First-principles data

formula  space group  functional  vib. entropy (50 K) [J/(mol K)]  vib. entropy (100 K) [J/(mol K)]  vib. entropy (200 K) [J/(mol K)]  vib. entropy (298 K) [J/(mol K)]  vib. entropy (600 K) [J/(mol K)]  vib. entropy (1000 K) [J/(mol K)]  measured
Ba₂FeSbO₆  Fm-3m, No. 225  r²SCAN+U  13  56  149  224  380  503  -
Ag₂InBS₄  I-4, No. 82  r2SCAN meta-GGA  46.4  102.4  191.2  256.8  384.8  484.8  -
HfVBr₆  P-31m, No. 162  r²SCAN+U+rVV10  63.2  145.6  262.4  337.6  473.6  575.2  -
Ni₂HfGeO₆  R3, No. 146  r²SCAN+U  7  35  107  174  323  444  -
CsTbZnSe₃  Cmcm, No. 63  r²SCAN+rVV10  43.8  108.0  197.4  253.8  357.0  433.2  -
Zn3BeSe4  P-43m  r2SCAN meta-GGA  28.8  88.8  188.8  258.4  392.0  492.0  -
SrCu₃O₄  Cmmm, No. 65  r2SCAN meta-GGA  15.2  53.6  129.6  190.4  315.2  413.6  -
Sr₃AsN  Pnma, No. 62  r²SCAN+rVV10  27.0  73.0  141.0  186.0  270.5  333.5  -
GaI₃  P2₁/c, No. 14  r²SCAN+rVV10  56.0  105.6  166.8  204.8  273.6  324.4  GaI3 (phase not stated): standard entropy 203.76 J/(mol K) (298 K)
InAl(BO₃)₂  R-3, No. 148  r2SCAN meta-GGA  4  20  70  121  247  360  -
MnGeSe₃  P2₁/m, No. 11  r²SCAN+rVV10  25.0  71.5  142.5  189.0  274.0  337.0  -
ZnAl₁₀O₁₆  R3m, No. 160  r2SCAN meta-GGA  5  35  162  308  675  991  -
half-Heusler HfNiSn  F-43m  r2SCAN meta-GGA  8.4  31.8  72.0  99.6  150.3  188.1  -
K3Lu(PO4)2  P21/m  r2SCAN meta-GGA  28  97  218  311  510  675  -
trirutile Fe₂TeO₆  -  r²SCAN+U  4.5  27.0  89.1  147.6  279.0  387.9  -
Na₂MoO₃(SeO₃)  P2₁3, No. 198  r2SCAN meta-GGA  19  66  155  226  374  495  -
CoRu₃  P-6m2, No. 187  r2SCAN meta-GGA  4.8  28.8  78.4  114.0  180.8  231.2  -
LaNi₂In  Pmma, No. 51  r2SCAN meta-GGA  21.2  62.0  120.8  158.4  227.2  277.6  -
AuGaO₂  P6₃/mmc, No. 194  r2SCAN meta-GGA  9.2  27.6  62.4  91.2  152.4  201.2  -
MnNb₄O₁₂  P1, No. 1  r²SCAN+U  17  68  192  304  552  756  -
rock-salt InAs  -  r2SCAN meta-GGA  16.4  40.6  71.8  91.0  125.4  150.8  InAs (F-43m): standard entropy 75.7 J/(mol K) (single crystal, 298 K)
Zn₂SnGeN₄  Pmn2₁, No. 31  r2SCAN meta-GGA  8.0  36.8  96.8  148.8  265.6  361.6  -
ThSe₂  Pnma, No. 62  r²SCAN+rVV10  17.7  48.6  93.0  121.2  172.8  210.6  -
Ag₃AuTe₂  I4₁32, No. 214  r2SCAN meta-GGA  86.4  168.6  265.8  324.6  428.4  504.6  -